crystal & space group & system & functional & result \\
\hline
Sn2GeTa4O13 & P1 & (111) face & PBEsol & E_surf 0.72 J/m2 \\
niobium oxide dichloride & C2 & - & r2SCAN+rVV10 & electron m* (∥ b) 0.45 m_e; electron effective mass m_e* at 5° from c 1.8 m_e; electron eff. mass (5° off the (100) normal) 11 m_e \\
Heusler Ru2MnSn & - & - & r2SCAN & V/N 14.9 Å³/atom \\
MgCdTe2 & P4/mmm & - & r2SCAN & lowest zone-centre optic mode frequency (negative when imaginary) 36.71 cm⁻¹ \\